Crystal & Symmetry & System & Method & Result \\
\hline
K$_{2}$NiVS$_{4}$ & Fddd, orthorhombic & calculated at 300 K & r2SCAN+rVV10 & lattice thermal conductivity (k$_{L}$) 0.99 W/mK; k$_{L}$ (no isotope scattering) 1.0 W/mK; lattice thermal conductivity including grain-boundary scattering (100 nm grains) 0.89 W/mK; lattice thermal diffusivity α$_{L}$ 0.63 mm²/s; constant-volume heat capacity 1.58 MJ/(m³ K); anharmonic phonon linewidth as a percentage of phonon frequency (weighted by heat capacity) 4.5 \\
barium gallate & Cc, monoclinic & calculated at 600 K & DFT (r2SCAN) & lattice thermal conductivity (k$_{L}$) 1.5 W/mK; k$_{L}$ (no isotope scattering) 1.5 W/mK; lattice thermal conductivity including grain-boundary scattering (100 nm grains) 1.2 W/mK; lattice thermal diffusivity α$_{L}$ 0.61 mm²/s; constant-volume heat capacity 2.37 MJ/(m³ K); anharmonic phonon linewidth as a percentage of phonon frequency (weighted by heat capacity) 4.3 \\
Y2Cu(SO4)2(TeO3)2 & P-1 & at 600 K & DFT (r2SCAN) & a-axis phonon thermal conductivity κ$_{ph}$ 1.6 W/mK; LTC along the b-axis 1.1 W/mK; κ$_{L}$,c 1.2 W/mK \\
Al$_{2}$Si$_{4}$O$_{10}$(O$_{2}$) & P-1, triclinic & calculated at 300 K & r2SCAN+rVV10 & a-axis phonon thermal conductivity κ$_{ph}$ 27 W/mK; LTC along the b-axis 28 W/mK; κ$_{L}$,c 3.1 W/mK \\
Cu$_{3}$NbTe$_{2}$Se$_{2}$ & Cmm2, orthorhombic & calculated at 300 K & r2SCAN+rVV10 & lattice thermal conductivity (k$_{L}$) 5.4 W/mK; k$_{L}$ (no isotope scattering) 5.5 W/mK; lattice thermal conductivity including grain-boundary scattering (100 nm grains) 2.8 W/mK; lattice thermal diffusivity α$_{L}$ 3.3 mm²/s; constant-volume heat capacity 1.64 MJ/(m³ K); anharmonic phonon linewidth as a percentage of phonon frequency (weighted by heat capacity) 1.2 \\
tetragonal Zr2Ni2AlBi & #122 & calculated at 300 K & DFT (r2SCAN) & a-axis phonon thermal conductivity κ$_{ph}$ 9.3 W/mK; LTC along the b-axis 9.3 W/mK; κ$_{L}$,c 7.6 W/mK \\
Ni2MnTi3(PO4)6 & R3 & at 300 K & r2SCAN+U & lattice thermal conductivity (k$_{L}$) 2.2 W/mK; k$_{L}$ (no isotope scattering) 2.2 W/mK; lattice thermal conductivity including grain-boundary scattering (100 nm grains) 1.8 W/mK; lattice thermal diffusivity α$_{L}$ 0.98 mm²/s; constant-volume heat capacity 2.25 MJ/(m³ K); anharmonic phonon linewidth as a percentage of phonon frequency (weighted by heat capacity) 2.8 \\
SrLaON & R3m, rhombohedral & calculated at 600 K & DFT (r2SCAN) & lattice thermal conductivity (k$_{L}$) 2.8 W/mK; k$_{L}$ (no isotope scattering) 2.8 W/mK; lattice thermal conductivity including grain-boundary scattering (100 nm grains) 2.3 W/mK; lattice thermal diffusivity α$_{L}$ 1.3 mm²/s; constant-volume heat capacity 2.22 MJ/(m³ K); anharmonic phonon linewidth as a percentage of phonon frequency (weighted by heat capacity) 7.9 \\